We ran PBEsol on rhombohedral ZrTiNSe [R3m] (lattice fixed to that of ZrTiCSe) and found that its mean density of states in a window of roughly ±0.2 eV centred on EF is 0.586 states/eV per atom, its mean Fermi velocity ⟨vF⟩ is 3.920 10⁵ m/s, its orientationally averaged unscreened plasma frequency is 4.337 eV, its bare in-plane plasma frequency ωp,ab is 4.443 eV, its free-carrier plasma energy in the c direction is 4.117 eV and its ⟨ρλ⟩ (orientational average) is 12.03 10⁻¹⁶ Ω m².
We ran r2SCAN on a vanadium substitutional on chromium in hexagonal Ta2MoCrN4 [P-6m2] (1 out of 4) and found that its mean density of states in a window of roughly ±0.4 eV centred on EF is 0.389 states/eV per atom.
We ran r²SCAN+rVV10 shifted to the HSE06 gap on monoclinic C6H10Cl2N4 [P2_1/c] and found that its calculated onset–gap separation (E_onset − E_gap) is 0.24 eV, its optical absorption edge at 10 μm⁻¹ (direct transitions only) is 2.56 eV, its absorption coefficient at 589 nm from direct transitions is 1.1 per μm and its photovoltaic efficiency limit of a 0.5 μm film from direct optical transitions is 18.7 %.
We ran r²SCAN+U+rVV10 on monoclinic KCaMnBr5 [C2/c] and found that its energy separation to the next valence band of the same spin is 0.00 eV.